[r2SCAN0] ZrSnO₄ [P4̄2₁m], 2/2 SL: calculated E_gap = 5.7 eV
[HSE06] BaSr4ZnBeTiN6 [P4/nmm]: calculated E_gap = 1.6 eV
[r2SCAN+rVV10] Na2MgPo2 [Ibam]: calculated E_gap = 1.7 eV
[HSEsol] Mg₂Hg₂Se₃Te [P3m1], (0001)-plane biaxial strain: +2%, cell clamped out of plane: calculated E_gap = 0.7 eV